Calculated properties

Formula  Space group  Functional  Magnetic moment [μB per formula unit]
Mg2Cd2TeSe3  C2  HSEsol  0.00